Computed values

- C18H36B20Cu2 [P-1]: r²SCAN+rVV10 electron density of states mass 3.9 m_e, effective density of conduction states at 300 K 1.9e+20 per cm³, distance to the next conduction band 0.16 eV, hole mass 14 m_e, hole density of states mass 10 m_e, effective density of valence states at 300 K 8e+20 per cm³
- HoLu2N3 [P-3m1]: r2SCAN electron density of states mass 0.54 m_e, effective density of conduction states at 300 K 9.9e+18 per cm³, distance to the next conduction band 3.68 eV, hole mass 0.46 m_e, hole density of states mass 1.1 m_e, effective density of valence states at 300 K 2.8e+19 per cm³
- HeZn6O6 [Pm-3, #200]: r2SCAN electron density of states mass 0.31 m_e, effective density of conduction states at 300 K 4.3e+18 per cm³, distance to the next conduction band 4.74 eV, hole mass 1.6 m_e, hole density of states mass 4.4 m_e, effective density of valence states at 300 K 2.3e+20 per cm³
- MnNiNa2O4 [P2/m, #10]: r²SCAN+U electron density of states mass 2.6 m_e, effective density of conduction states at 300 K 1e+20 per cm³, distance to the next conduction band of its spin 0.96 eV, distance to the conduction bottom of the other spin 0.91 eV, hole mass 1.4 m_e, hole density of states mass 1.8 m_e
- Li2InRhO4 [P2/m]: r2SCAN electron density of states mass 1.0 m_e, effective density of conduction states at 300 K 2.6e+19 per cm³, distance to the next conduction band 1.02 eV, hole mass 2.3 m_e, hole density of states mass 2.5 m_e, effective density of valence states at 300 K 9.7e+19 per cm³
- Al5O9B [Cmc2_1, #36]: r2SCAN electron density of states mass 0.50 m_e, effective density of conduction states at 300 K 8.8e+18 per cm³, distance to the next conduction band 1.84 eV, hole mass 11 m_e, hole density of states mass 12 m_e, effective density of valence states at 300 K 1e+21 per cm³
- Fe2CuS4 [R3m, #160]: r2SCAN electron density of states mass 3.8 m_e, effective density of conduction states at 300 K 1.8e+20 per cm³, distance to the next conduction band of its spin 0.12 eV, hole mass 1.4 m_e, hole density of states mass 2.7 m_e, effective density of valence states at 300 K 1.1e+20 per cm³
- LiBaScSe3 [Cmcm]: r2SCAN electron density of states mass 0.64 m_e, effective density of conduction states at 300 K 1.3e+19 per cm³, distance to the next conduction band 0.38 eV, hole mass 0.54 m_e, hole density of states mass 0.71 m_e, effective density of valence states at 300 K 1.5e+19 per cm³
- NaTl3Mn2Cl8 [P-3m1]: r²SCAN+U+rVV10 electron density of states mass 3.2 m_e, effective density of conduction states at 300 K 1.4e+20 per cm³, distance to the next conduction band of its spin 0.03 eV, hole mass 3.8 m_e, hole density of states mass 7.6 m_e, effective density of valence states at 300 K 5.2e+20 per cm³
- NiTeO3 [Pnma]: r²SCAN+U electron density of states mass 5.1 m_e, effective density of conduction states at 300 K 2.9e+20 per cm³, distance to the next conduction band of its spin 0.00 eV, hole mass 2.3 m_e, hole density of states mass 3.4 m_e, effective density of valence states at 300 K 1.6e+20 per cm³
- Pd4Sr7O15 [Pc, #7]: r2SCAN electron density of states mass 6.0 m_e, effective density of conduction states at 300 K 3.6e+20 per cm³, distance to the next conduction band 0.00 eV, hole mass 7.8 m_e, hole density of states mass 8.1 m_e, effective density of valence states at 300 K 5.7e+20 per cm³
- CsCu2I3 [Cmcm]: r²SCAN+rVV10 electron density of states mass 0.32 m_e, effective density of conduction states at 300 K 4.6e+18 per cm³, distance to the next conduction band 0.38 eV, hole mass 1.4 m_e, hole density of states mass 1.3 m_e, effective density of valence states at 300 K 3.8e+19 per cm³
- C2H8ClNS [P21/c]: r²SCAN+rVV10 electron density of states mass 2.6 m_e, effective density of conduction states at 300 K 1e+20 per cm³, distance to the next conduction band 0.00 eV, hole mass 10 m_e, hole density of states mass 16 m_e, effective density of valence states at 300 K 1.6e+21 per cm³
- VKBr2F4 [C2/m, #12]: r²SCAN+rVV10 electron density of states mass 15 m_e, effective density of conduction states at 300 K 1.4e+21 per cm³, distance to the next conduction band 0.01 eV, hole mass 4.0 m_e, hole density of states mass 8.5 m_e, effective density of valence states at 300 K 6.3e+20 per cm³
- Ac2YHoO6 [P2_1/c, #14]: r2SCAN electron density of states mass 0.36 m_e, effective density of conduction states at 300 K 5.5e+18 per cm³, distance to the next conduction band 0.23 eV, hole mass 3.5 m_e, hole density of states mass 6.9 m_e, effective density of valence states at 300 K 4.6e+20 per cm³
- CuAu-I ordered GaInAs2 [P-4m2, #115]: r²SCAN+rVV10 electron density of states mass 0.031 m_e, effective density of conduction states at 300 K 1.4e+17 per cm³, distance to the next conduction band 1.32 eV, hole mass 0.33 m_e, hole density of states mass 0.78 m_e, effective density of valence states at 300 K 1.7e+19 per cm³
- Mn2CuSr4O9 [P1, #1]: r²SCAN+U electron density of states mass 13 m_e, effective density of conduction states at 300 K 1.2e+21 per cm³, distance to the next conduction band of its spin 0.08 eV, distance to the conduction bottom of the other spin 0.73 eV, hole mass 20 m_e, hole density of states mass 7.3 m_e
- CsF3 [R-3m, #166]: r2SCAN electron density of states mass 25 m_e, effective density of conduction states at 300 K 3.2e+21 per cm³, hole mass 10 m_e, hole density of states mass 31 m_e, effective density of valence states at 300 K 4.4e+21 per cm³, distance to the next valence band 0.00 eV
- Pb2AgRbBr6 [R3, #146]: r²SCAN+rVV10 electron density of states mass 2.4 m_e, effective density of conduction states at 300 K 9.3e+19 per cm³, distance to the next conduction band 0.07 eV, hole mass 1.1 m_e, hole density of states mass 0.98 m_e, effective density of valence states at 300 K 2.4e+19 per cm³
- PaCsP2 [R-3m, #166]: r²SCAN+rVV10 electron density of states mass 16 m_e, effective density of conduction states at 300 K 1.6e+21 per cm³, distance to the next conduction band 0.08 eV, hole mass 1.3 m_e, hole density of states mass 9.0 m_e, effective density of valence states at 300 K 6.8e+20 per cm³
- C6H6CuN2O4 [C2/c, #15]: r²SCAN+rVV10 electron density of states mass 18 m_e, effective density of conduction states at 300 K 1.8e+21 per cm³, distance to the next conduction band of its spin 0.00 eV, hole mass 11 m_e, hole density of states mass 7.4 m_e, effective density of valence states at 300 K 5e+20 per cm³
- Ba4Sb2SiS11 [Cmc2_1, #36]: r²SCAN+rVV10 electron density of states mass 2.2 m_e, effective density of conduction states at 300 K 8.4e+19 per cm³, distance to the next conduction band 0.00 eV, hole mass 1.9 m_e, hole density of states mass 1.7 m_e, effective density of valence states at 300 K 5.5e+19 per cm³
- TlSbH2Cl8 [P-1, #2]: r²SCAN+rVV10 electron density of states mass 8.1 m_e, effective density of conduction states at 300 K 5.8e+20 per cm³, distance to the next conduction band 2.44 eV, hole mass 1.6 m_e, hole density of states mass 4.9 m_e, effective density of valence states at 300 K 2.7e+20 per cm³
- VInTe3 [P2_1/m, #11]: r²SCAN+rVV10 electron density of states mass 0.51 m_e, effective density of conduction states at 300 K 9.1e+18 per cm³, distance to the next conduction band of its spin 0.03 eV, hole mass 1.6 m_e, hole density of states mass 1.7 m_e, effective density of valence states at 300 K 5.4e+19 per cm³
- C4H6N2O3 [P2_12_12_1, #19]: r²SCAN+rVV10 electron density of states mass 12 m_e, effective density of conduction states at 300 K 9.8e+20 per cm³, distance to the next conduction band 0.00 eV, hole mass 8.3 m_e, hole density of states mass 9.1 m_e, effective density of valence states at 300 K 6.8e+20 per cm³
- Rb3WI2F6 [C2/m]: r²SCAN+U electron density of states mass 13 m_e, effective density of conduction states at 300 K 1.2e+21 per cm³, distance to the next conduction band of its spin 0.00 eV, distance to the conduction bottom of the other spin 0.48 eV, hole mass 3.4 m_e, hole density of states mass 4.0 m_e
- RbBi2Cl7 [Cmmm]: r²SCAN+rVV10 electron density of states mass 0.60 m_e, effective density of conduction states at 300 K 1.2e+19 per cm³, distance to the next conduction band 0.52 eV, hole mass 0.60 m_e, hole density of states mass 0.89 m_e, effective density of valence states at 300 K 2.1e+19 per cm³
- V2BaNa2O7 [R32, #155]: r2SCAN electron density of states mass 13 m_e, effective density of conduction states at 300 K 1.2e+21 per cm³, distance to the next conduction band 0.00 eV, hole mass 9.0 m_e, hole density of states mass 13 m_e, effective density of valence states at 300 K 1.2e+21 per cm³
- PtC10N2H8Cl4 [P-1]: r²SCAN+rVV10 electron density of states mass 2.0 m_e, effective density of conduction states at 300 K 6.9e+19 per cm³, distance to the next conduction band 0.44 eV, hole density of states mass 19 m_e, effective density of valence states at 300 K 2e+21 per cm³, distance to the next valence band 0.32 eV
- Co3Cs2F8 [C2/m, #12]: r²SCAN+U electron density of states mass 18 m_e, effective density of conduction states at 300 K 1.9e+21 per cm³, distance to the next conduction band of its spin 0.00 eV, distance to the conduction bottom of the other spin 0.20 eV, hole mass 8.8 m_e, hole density of states mass 4.6 m_e
- SnSb3As [Cc, #9]: r²SCAN+rVV10 electron density of states mass 0.31 m_e, effective density of conduction states at 300 K 4.4e+18 per cm³, distance to the next conduction band 0.73 eV, hole mass 0.54 m_e, hole density of states mass 0.80 m_e, effective density of valence states at 300 K 1.8e+19 per cm³
- CN [Pnnm, #58]: r2SCAN electron density of states mass 3.1 m_e, effective density of conduction states at 300 K 1.3e+20 per cm³, distance to the next conduction band 0.00 eV, hole mass 0.62 m_e, hole density of states mass 0.72 m_e, effective density of valence states at 300 K 1.5e+19 per cm³